Compound & Symmetry & System & Method & Remark & Result \\
\hline
BaGd$_2$PdO$_5$ (barium gadolinium palladium oxide) & No. 127 & calculated at 600 K & r²SCAN & - & a-axis phonon thermal conductivity κ$_{ph}$ 1.6 W m-1 K-1; lattice thermal conductivity along the b axis 1.6 W m-1 K-1; lattice thermal conductivity along [001] 2.1 W m-1 K-1 \\
Pt-Pd compound Pt$_4$Pd$_3$ & No. 71 & (100) surface plane, 5.5 Å slab & HSE06 & doubtful: it includes the strain energy of another functional's geometry & surface energy γ 1.95 J/m² \\
Mg$_2$Te$_3$O$_8$ & No. 15 & calculated at 600 K & r²SCAN & - & cutoff frequency for 50% of the phonon heat transport in 100 nm grains 54 cm⁻¹; cutoff frequency for 90% of the phonon heat transport in 100 nm grains 306 cm⁻¹ \\
BaSr2Mg & I4/mmm & - & r²SCAN & metallic, and in good metals electrons carry most of the heat & Pugh ratio (K/G) 1.50; P-wave velocity V$_P$ 2.99 km s⁻¹; transverse elastic wave velocity v$_t$ 1.77 km s⁻¹; average acoustic velocity 1.96 km s⁻¹; Debye temperature θ$_D$ 160 K; κ$_{min}$ 0.27 W m-1 K-1 \\
La4Si2O7Se3 & I41/amd & Se vacancy, site 4a at 0 0.75 0.12 & r2SCAN with HSE06 band edges & further charges may be stable & ε(+2/+1) − E$_v$ 2.01 eV; E$_c$ − ε(+2/+1) 1.32 eV; ε(+1/0) − E$_v$ 2.80 eV; E$_c$ − ε(+1/0) 0.53 eV \\
Cr2Ti3V(PO4)6 & P1 & - & r2SCAN+U shifted to the HSE06 gap & - & static index of refraction (electronic only) 1.87; optical dielectric constant 3.50; optical constant n at 589 nm 1.76; zero-frequency electronic birefringence Δn(0) 0.151; birefringence Δn at 589 nm 0.094; E$_{onset}$ (direct absorption, α = 1/μm) 1.64 eV \\
Sr$_8$V$_6$O$_{19}$ (strontium vanadium oxide) & No. 5 & - & r2SCAN+U and HSE06 & - & largest longitudinal piezoelectric stress constant 0.58 C/m²; longitudinal d$_{max}$ 2.5 pC/N; largest shear piezoelectric modulus d 2.0 pC/N; magnitude of the piezoelectric charge constant under hydrostatic pressure 2.0 pC/N; max. longitudinal piezo voltage constant g 16.0 mV m/N; highest thickness coupling coefficient k_t² 0.9 % \\
Ga2Al4O9 & P3c1 & - & DD-RSH-CAM with spin-orbit coupling & - & calculated energy band gap 8.27 eV \\
Rh-Ga compound Rh$_3$Ga & No. 59 & - & r²SCAN & - & V$_{zz}$(Ga) -1.02 ×10²¹ V/m²; EFG asymmetry parameter η at the Ga site 0.63; magnitude of the Ga quadrupole coupling constant 4.22 MHz; Ga NQR frequency ν$_{NQR}$ (highest line) 2.24 MHz \\
CaCoRuC$_2$ (calcium cobalt ruthenium carbide) & No. 119 & - & r²SCAN & - & stiffness coefficient c$_{11}$ 290 GPa; stiffness coefficient c$_{12}$ 144 GPa; stiffness coefficient c$_{13}$ 54.5 GPa; stiffness coefficient c$_{33}$ 174 GPa; stiffness coefficient c$_{44}$ 11.9 GPa; stiffness coefficient c$_{66}$ 178 GPa \\
Ag$_2$AuRhS$_4$ (silver gold rhodium sulfide) & No. 55 & - & r²SCAN & - & volumetric mass density 6.81 g/cm^3; energy relative to the most stable decomposition products 10 meV/atom; crystal binding energy relative to isolated atoms 3.60 eV per atom \\
Cr-Fe-Al compound CrFe$_7$Al$_4$ & No. 164 & - & r²SCAN & - & DOS at the Fermi level 0.50 per eV per atom \\
C10H10N2O3 & P-1 & - & r2SCAN+rVV10 & - & hole effective mass along a direction 5° from [01$\bar{1}$] 1.8 m₀; effective hole mass along a direction 3° from the a axis 4.4 m₀ \\
C$_{20}$H$_{20}$S$_4$Sn & No. 82 & Mössbauer signal from 119Sn nuclei & r2SCAN+rVV10 & - & Sn Mössbauer isomer shift with respect to CaSnO$_3$ or SnO$_2$ 1.04 mm/s; Sn quadrupole splitting 0.27 mm/s; V$_{zz}$(Sn) -3.26 ×10²¹ V/m²; EFG asymmetry parameter η at the Sn site 0.00 \\
Fe-Co-Ir compound FeCo$_2$Ir & No. 225 & - & r²SCAN & - & optical absorption per unit volume of a small spherical particle in water between 400 and 700 nm 12 μm²/μm³; optical absorption per unit volume of a small spherical particle in water between 700 and 1350 nm 5.2 μm²/μm³ \\
NaFeAs (sodium iron arsenide) & No. 129 & calculated at 300 K & r²SCAN & - & cutoff frequency for 50% of the phonon heat transport in 100 nm grains 76 cm⁻¹; cutoff frequency for 90% of the phonon heat transport in 100 nm grains 183 cm⁻¹ \\
BaMoF6 & R-3 & - & r2SCAN+U & - & effective valence band density of states (300 K) 1.4e+21 cm^-3; separation of the two highest valence bands in the VBM spin channel 0.00 eV \\
SrRuIrS$_6$ (strontium ruthenium iridium sulfide) & No. 149 & - & PBEsol & - & lowest ω$_{opt}$(Γ) (< 0 if imaginary) -80.69 cm⁻¹ \\
VF$_3$ (vanadium fluoride) & No. 63 & - & r²SCAN & - & calculated energy band gap 0.57 eV \\
CoGa$_3$(001) (P4$_2$/mnm) grown on Sr$_2$Nb$_5$O$_9$(001) (P4/mmm) & - & - & r2SCAN+rVV10 & - & work of separation per unit area 1.46 J/m²; minimum interfacial distance 2.01 Å; work function difference (CoGa$_3$ minus Sr$_2$Nb$_5$O$_9$) 3.36 eV \\
TiZrGe & Ima2 & - & MACE-MPA-0 (machine-learned potential) & - & mean atomic volume 18.2 Å^3/atom \\
K$_2$PmYO$_4$ (potassium promethium yttrium oxide) & No. 10 & - & r²SCAN & - & energy separation ΔE to the next valence band 0.00 eV \\
Sr2MgCu3Ga4 & P-4m2 & - & r²SCAN & - & magnitude of the Mg quadrupole coupling constant 2.80 MHz; Mg NQR frequency ν$_{NQR}$ (highest line) 0.841 MHz \\
Sc-Co-Ga compound ScCo$_7$Ga$_{16}$ & No. 12 & - & r²SCAN & - & modulus of elasticity in shear 55 GPa; Young's modulus 141 GPa \\